First-principles data

RbPuIrO6 in C2/m by r²SCAN → absolute local spin moment on O including SOC 0.07 Bohr magnetons, net spin moment with SOC 2.01 μB per formula unit
Am1 Ba2 Bi1 O6 in C2/m by r²SCAN → absolute local spin moment on Am including SOC 3.98 Bohr magnetons
O4 W1 Y1 in Cmmm by r²SCAN+U → absolute local spin moment on W including SOC 0.43 Bohr magnetons
Gd2 Se2 Te1 in Immm by r²SCAN+rVV10 → absolute local spin moment on Gd including SOC 6.97 Bohr magnetons
Cl6 K1 Mn1 Tl2 in P1̄ by r²SCAN+U+rVV10 → absolute local spin moment on Mn including SOC 3.75 Bohr magnetons, net spin moment with SOC 4.00 μB per formula unit
CoNiIr in Imm2 by r²SCAN → absolute local spin moment on Co including SOC 2.06 Bohr magnetons, absolute local spin moment on Ni including SOC 0.75 Bohr magnetons, absolute local spin moment on Ir including SOC 0.66 Bohr magnetons, net spin moment with SOC 3.30 μB per formula unit
Cr1 F6 Ra1 in C2/m by r²SCAN+U → absolute local spin moment on Cr including SOC 1.62 Bohr magnetons, net spin moment with SOC 2.00 μB per formula unit
Bi1 Eu2 Nb1 O6 in C2/m by r²SCAN → absolute local spin moment on Eu including SOC 6.60 Bohr magnetons, net spin moment with SOC 13.86 μB per formula unit
Ac3 Co1 Cu2 O9 in P3̄m1 by r²SCAN+U → absolute local spin moment on Cu including SOC 0.58 Bohr magnetons, absolute local spin moment on Co including SOC 1.71 Bohr magnetons
Bi1 Ce1 N2 Np1 in I4mm by r²SCAN → absolute local spin moment on Ce including SOC 0.25 Bohr magnetons, absolute local spin moment on Np including SOC 2.28 Bohr magnetons, net spin moment with SOC 2.76 μB per formula unit
Ni2 O6 Sr1 Te1 in R3 by r²SCAN+U → absolute local spin moment on Ni including SOC 1.70 Bohr magnetons
Pu3BrCl7 in P3m1 by r²SCAN+rVV10 → absolute local spin moment on Pu including SOC 4.80 Bohr magnetons, net spin moment with SOC 15.57 μB per formula unit
Al1 F6 Np1 in Fm3̄m by r²SCAN+U → absolute local spin moment on Np including SOC 3.34 Bohr magnetons, net spin moment with SOC 3.88 μB per formula unit
Pu1 S6 Y3 in P2₁/m by r²SCAN → absolute local spin moment on Pu including SOC 4.60 Bohr magnetons
Cl6 Ga1 Sn1 Ti1 in C2 by r²SCAN+U+rVV10 → absolute local spin moment on Ti including SOC 0.83 Bohr magnetons, net spin moment with SOC 1.00 μB per formula unit
K3 Np1 O9 Pu2 in Cm by r²SCAN+U → absolute local spin moment on Np including SOC 1.02 Bohr magnetons
Bi2 Sc3 Zr1 in P4̄m2 by r²SCAN → absolute local spin moment on Zr including SOC 0.51 Bohr magnetons
Rb2BaNpO5 in Immm by r²SCAN → absolute local spin moment on Np including SOC 0.93 Bohr magnetons
Ag2 Cs2 Pa1 Te4 in C2/m by r²SCAN+rVV10 → absolute local spin moment on Pa including SOC 0.98 Bohr magnetons
Nb1 Ta1 Te4 in P6̄m2 by r²SCAN+rVV10 → absolute local spin moment on Ta including SOC 0.42 Bohr magnetons, absolute local spin moment on Nb including SOC 0.57 Bohr magnetons, net spin moment with SOC 1.53 μB per formula unit
Co4 Fe1 Ir1 in P4/mmm by r²SCAN → absolute local spin moment on Fe including SOC 3.03 Bohr magnetons, absolute local spin moment on Ir including SOC 0.90 Bohr magnetons, net spin moment with SOC 11.75 μB per formula unit
U6Fe16Si7 in Fm-3m by r²SCAN → absolute local spin moment on U including SOC 1.94 Bohr magnetons, absolute local spin moment on Fe including SOC 2.37 Bohr magnetons, net spin moment with SOC 20.93 μB per formula unit
CePaTi2O8 in I-4 by r²SCAN → absolute local spin moment on Ce including SOC 0.78 Bohr magnetons, net spin moment with SOC 0.93 μB per formula unit
AgPt3O6 in Cmmm by r²SCAN → absolute local spin moment on Ag including SOC 0.23 Bohr magnetons, net spin moment with SOC 0.60 μB per formula unit
Fe1 Li4 O12 Sb1 Te2 in P1 by r²SCAN+U → absolute local spin moment on Fe including SOC 3.98 Bohr magnetons
B1 Cu1 O5 Pa1 in C2/c by r²SCAN → absolute local spin moment on Cu including SOC 0.66 Bohr magnetons
Br6 Li1 Na1 Re1 in P3̄1c by r²SCAN+rVV10 → absolute local spin moment on Re including SOC 1.91 Bohr magnetons
F8 Ra2 Re1 in C2/m by r²SCAN → absolute local spin moment on Re including SOC 1.43 Bohr magnetons, net spin moment with SOC 2.94 μB per formula unit
Br2 I4 Pu1 Rb2 in C2/m by r²SCAN+rVV10 → absolute local spin moment on Pu including SOC 3.93 Bohr magnetons
Pt(HF2)F4 in C2/m by r²SCAN+rVV10 → absolute local spin moment on Pt including SOC 0.30 Bohr magnetons
Mn2 Yb1 in Ama2 by r²SCAN → absolute local spin moment on Mn including SOC 3.95 Bohr magnetons
VNi14Pt in P4/mmm by r²SCAN → absolute local spin moment on V including SOC 1.23 Bohr magnetons, absolute local spin moment on Pt including SOC 0.27 Bohr magnetons, net spin moment with SOC 7.13 μB per formula unit